DFT results

orthorhombic Y3AlO6 (Cmc21); r2SCAN with HSE06 band edges (remark: only lower bounds); p type limit above valence band 0.90 eV; n type limit below conduction band 0.52 eV
Sr2SnSe2S2 (P21/m); r2SCAN+rVV10; nearest neighbours (Sn–S) 2.40 Å; nearest neighbours (Sn–Se) 2.48 Å; nearest neighbours (Sr–S) 3.06 Å
tetragonal Au2AgGa (P4/mmm); r²SCAN; formation energy -0.06 eV/atom
rhombohedral CdAlSbTe (R3m), missing antimony atom, at the allowed chemical potentials that minimize its formation energy; r2SCAN+rVV10 with HSE06 band edges (remark: further charges may be stable); formation energy with Fermi level at valence band top (charge -3) 6.12 eV